[HSE06] trigonal Ag2CaSrP2 (space group P-3m1, no. 164): computed minimum direct band gap = 0.90 eV, computed Eg^SOC = 0.83 eV
[r2SCAN+rVV10] monoclinic C2H12BI3N2 (space group P21/m, no. 11): electric field gradient (EFG) Vzz at boron nuclei = -1.90 ×10²¹ V/m², boron electric field gradient (EFG) asymmetry parameter = 0.75, magnitude of the B quadrupole coupling constant = 1.86 MHz, highest NQR transition frequency for B = 1.02 MHz
[r2SCAN] orthorhombic Mn2O3 (space group Ibca, no. 73): computed minimum direct band gap = 0.43 eV [measured: Mn2O3 (ζ, perovskite, P-1): band gap = 0.45 eV (direct)]
[r2SCAN+rVV10] monoclinic GeNTe (space group C2/m, no. 12): bulk modulus (K) = 11.7 GPa
[r2SCAN] orthorhombic VCuLiO4: elastic stiffness C11 = 266 GPa, elastic stiffness C12 = 80.1 GPa, elastic stiffness C13 = 76.3 GPa, elastic stiffness C22 = 223 GPa, elastic stiffness C23 = 71.8 GPa, elastic stiffness C33 = 95.5 GPa
[DD-RSH-CAM] triclinic SnCsSe3 (space group P-1, no. 2), interstitial H (remark: further charges may be stable): trap level Et − Ev (+1/-1) = 2.11 eV, trap depth Ec − Et (+1/-1) = 0.34 eV
[HSE06] 2H-AlN, Y-Li pair (Y_Al–Li_Al) (remark: the host may rearrange around Li_Al–Y_Al(+2); shallow levels aren't counted): most positive stable charge state = 2 e
[HSE06] tetragonal ZnNi6Mo (space group P4/mmm, no. 123), using the MoPd6Zn cell parameters: minimum optical phonon frequency ω_min at the Γ point (imaginary modes negative) = -35.60 cm⁻¹
[r2SCAN] cubic TiSr6O8 (space group Fm-3m, no. 225), for T = 300 K: lattice contribution to the thermal conductivity = 3.9 W/mK, κL (isotopically pure) = 3.9 W/mK, lattice contribution to the thermal conductivity with 100 nm grains = 2.7 W/mK, lattice thermal diffusivity αL = 1.8 mm²/s, constant-volume heat capacity = 2.12 MJ/(m³ K), anharmonic phonon linewidth as a percentage of phonon frequency (weighted by heat capacity) = 3.5
[r2SCAN] Nb6CrGa (space group Pm-3): unscreened free-carrier plasma energy ħω_p = 3.29 eV, energy of the lowest-lying plasmon = 19.89 eV, negative of the ratio of the real to the imaginary part of the permittivity at 633 nm = 0.34, αs (opaque sample) = 33 %, VLT (10 nm film) = 15 %, average interband ε₂ between 800 and 2500 nm = 69
[r2SCAN+U] monoclinic Ba2VB2O6 (space group C2/m, no. 12), for T = 300 K: median phonon MFP for thermal transport = 12 nm, median group velocity vg of the heat carriers = 2.5 km s⁻¹, κ-weighted median phonon relaxation time = 4.5 ps
[LDA] Pd2NiSn (space group Fm-3m): average volume per atom = 14 Å^3/atom
[PET-OMAD-S (machine-learned potential)] monoclinic Ga3PAsSb (space group Cm, no. 8): isotropic shear modulus μ (Hill approximation) = 37.57 GPa, Young's modulus (Voigt–Reuss–Hill average) = 93.62 GPa, polycrystalline Poisson's ratio ν (Hill average) = 0.246, estimated Vickers hardness (empirical correlation) = 5.673 GPa, aggregate compressional wave velocity VP = 4.654 km s⁻¹, vt (polycrystal) = 2.701 km s⁻¹
[r2SCAN] tetragonal Ga3Y5 (space group P4/ncc, no. 130): imaginary part of the dielectric constant due to interband transitions at 0.5 eV = 45, imaginary part of the dielectric constant due to interband transitions at 0.75 eV = 41, imaginary part of the dielectric constant due to interband transitions at 1 eV = 38, imaginary part of the dielectric constant due to interband transitions at 1.25 eV = 35, imaginary part of the dielectric constant due to interband transitions at 1.5 eV = 27, imaginary part of the dielectric constant due to interband transitions at 2 eV = 11
[r2SCAN] orthorhombic Pt2IrNi (space group Cmmm, no. 65): unscreened free-carrier plasma energy ħω_p = 7.50 eV, lowest unscreened intraband plasma energy over electric-field directions = 6.90 eV, negative of the ratio of the real to the imaginary part of the permittivity at 633 nm = 0.85, αs (opaque sample) = 23 %, VLT (10 nm film) = 16 %, spectral extent of optical hyperbolicity = 0.00 eV
[HSE06] bixbyite In2O3, vacancy-Zr pair (V_In–Zr_In) (remark: Zr_In–v_In(+2) can rearrange into a lower defect; the host may rearrange around Zr_In–v_In(+2); v_In(+2) can rearrange into a lower defect; the host may rearrange around v_In(+2)): complex binding energy for Fermi level at the host's own trapped hole's level (energy released on pairing) = -0.22 eV